Simulation summary

Formula  Symmetry  System  Theory  Remark  Result  experimental value
CaCuO2  P4/mmm  -1% uniaxial strain along [100]  hybrid DFT (HSE06)  -  calculated bandgap 0.00 eV  unstrained CaCuO2 (P4/mmm): band gap 1.5 eV
BiMoAs  C2/m, no. 12  -  DFT (LDA)  -  lowest Γ-point phonon frequency excluding acoustic modes (imaginary reported as negative) 55.34 cm-1  -
Li3ScBr4Cl2  C2  -  r2SCAN shifted to the HSE06 gap  -  long-wavelength index of refraction 1.82; electronic part of the relative permittivity (εel) 3.31; n at 589 nm 1.86; zero-frequency electronic birefringence Δn(0) 0.052; birefringence at 589 nm 0.063; Abbe no. 28  -
GaAgLa  P63/mmc, no. 194  -  DFT (PBEsol)  -  density of states within about 0.2 eV of the Fermi energy 0.874 states/eV per atom; G_Hill 27.45 GPa; E_VRH 71.54 GPa; C11 145.5 GPa; C12 54.68 GPa; C13 51.69 GPa  -
InAl6Sb3As4  C2/m  -  DFT (PBEsol)  -  bulk modulus B0 74 GPa  -
OsKCsO4  I-4, no. 82  -  r2SCAN+D3(BJ)  -  mean atomic volume 25.1 Å^3/atom  -
NiLaP  P63/mmc, no. 194  -  DFT (r2SCAN)  -  C11 186 GPa; C12 83.1 GPa; C13 82.8 GPa; C33 149 GPa; C44 50.3 GPa  -
Sr2Nb5O9  P4/mmm  -  r2SCAN+rVV10  -  hyperbolic bandwidth 0.46 eV; CIELAB chroma 15; L* colour parameter 65; CIELAB red–green component -8; CIE b* 12; smallest eigenvalue of the plasma frequency tensor 1.36 eV  -
NpBaCs2F8  I-4m2, no. 119  -  hybrid DFT (HSE06)  -  calculated direct gap Eg^dir 4.15 eV  -
C4H12CaO10  P-1, no. 2  point defect Cl_O, site 2i at 0.3 0.14 0.4  r2SCAN+rVV10 with HSE06 band edges  -  ε(+/−) − Ev 3.16 eV; Ec − ε(+/−) 2.97 eV  -
high-temperature Ru2Ge3  -  (102) face, outermost layer a half layer of Ge, subsurface Ge and Ge  DFT (r2SCAN)  -  work function φ 4.57 eV  -
PtFe2CrN  P4/mmm, no. 123  -  r2SCAN with spin–orbit coupling  -  magnetocrystalline anisotropy constant 6.53 MJ/m³; magnetocrystalline anisotropy (MCA) 0.80 meV per magnetic atom; magnetocrystalline anisotropy field μ₀H_A 26 T; κ (magnetic hardness) 4.55; BH_max limit 79 kJ/m³; spin-only saturation magnetization μ₀M_s 0.63 T  -
KCsH2I4  I422, no. 97  at 2 GPa  CHGNet 0.3.0 (machine-learned potential)  without LO-TO splitting  highest optical phonon frequency at Γ 315 cm-1  -
Co2TiMg  P4/mmm, no. 123  -  DFT (r2SCAN)  -  partial DOS of Ti 3d states at EF per eV and Ti atom 0.21; partial DOS of Co 3d states at EF per eV and Co atom 0.18  -
t-zirconium oxide  -  point defect V_O  DD-RSH-CAM  further charges may be stable  ε(2+/0) − Ev 5.09 eV; Ec − ε(2+/0) 1.57 eV  -
GaZrPd2  Fm-3m, no. 225  -  DFT (r2SCAN)  -  λ_dip (reflectance) 640 nm; reflectance at the dip 37 %  -
Al3ZnNb2  P63/mmc, no. 194  -  DFT (r2SCAN)  -  Fermi-level density of states 0.29 per eV per atom  -
La3CS2  Fddd, no. 70  -  DFT (r2SCAN)  -  (ρλ)_max (worst transport axis) 35.3 ×10⁻¹⁶ Ω m²  -
Mn2Cd5Ga  Pbam  on the lattice of Mn2Zn5Ga  hybrid DFT (HSE06)  -  calculated bandgap 0.00 eV  -
IrMg2Ca6  Fm-3m, no. 225  -  DFT (r2SCAN)  -  partial DOS of Ca 3d states at EF per eV and Ca atom 0.46; partial DOS of Ir 5d states at EF per eV and Ir atom 0.14  -
TiTaSi4  P2/c, no. 13  -0.75% biaxial strain in the (100) plane  DFT (PBEsol)  -  mean atomic volume 13.9 Å^3/atom  -
PtSrSbO6  P312, no. 149  at 600 K  DFT (r2SCAN)  -  median vg (heat carriers, highest-κ direction) 1.9 km s⁻¹; κ-weighted median phonon lifetime for transport along the most conductive direction 5.4 ps  -
beta-strontium carbodiimide  R-3m, no. 166  -  DFT (r2SCAN)  -  electron band mass 0.59 m_e  -
Ti2ZrTe4  C2/m, no. 12  -  r2SCAN+rVV10  -  zirconium site moment -0.17 μB; titanium site moment 0.80 μB  -